compound & space group & method & average linear thermal expansion coefficient at room temperature (HSE06) [ppm/°C] & mean linear thermal expansion coefficient from 300 to 1000 K calculated with HSE06 [ppm/°C] & average Grüneisen parameter at room temperature (HSE06) & HSE06-calculated thermal pressure slope αV·KT at room temperature [MPa/K] \\
\hline
ZrVB₂O₆ & #148 & hybrid HSE06, quasi-harmonic to first order & 5.0 & 6.3 & 0.85 & 2.17 \\